DFT results

When monoclinic IrGaSn3 (C2/m, No. 12) is calculated with r²SCAN, the unit-cell volume is 446.0 Å³ and the number of formula units Z is 4.

When cubic DyNiSb (F-43m, No. 216) is calculated with revPBE+D3, the unit cell volume is 242.8 Å³ and the number of formula units Z is 4.

When monoclinic Rb2KPdCl5F (Cm, No. 8) is calculated with PET-MAD-S 1.6 (machine-learned potential), the volume of the conventional unit cell (20 atoms) is 545.8 Å³ and the volume per atom is 27.29 Å³.

We ran r2SCAN+rVV10 on rhombohedral K3Au3As2 (R-3m, No. 166) and found that its unit cell volume (hexagonal axes, 24 atoms) is 642.0 Å³.

We ran PET-OMat-S (machine-learned potential) on tetragonal In6PAs3Sb2 (P-4m2, No. 115) and found that its cell volume is 375.7 Å³ and its number of atoms in the cell is 12.

We ran r²SCAN on monoclinic Fe7Si4O16 (P21/c, No. 14) and found that its cell volume V (54 atoms) is 586.4 Å³.

When trigonal MgAs2O6 (P-31m, No. 162) is calculated with r²SCAN, the conventional cell volume is 89.64 Å³, the number of formula units Z is 1 and the volume per atom is 9.960 Å³.

When double perovskite Ba2LuTaO6 is calculated with r²SCAN, the unit cell volume (40 atoms) is 589.6 Å³.

When MoVS4 (P-3m1) is calculated with PBE+D3(BJ), the unit cell volume is 202.4 Å³ and the number of atoms in the cell is 12.

We ran r²SCAN on tetragonal MgB2O4 (I4/m, No. 87) and found that its cell volume V (14 atoms) is 131.4 Å³.

We ran DFT-LDA on cubic ordered CoAl0.25Ga0.75 (Im-3m, No. 229) and found that its unit-cell volume is 177.2 Å³ and its number of atoms in the cell is 16.

We ran GGA-PBEsol on trigonal YSc2S3 (P-3m1, No. 164) and found that its cell volume is 108.8 Å³ and its number of formula units Z is 1.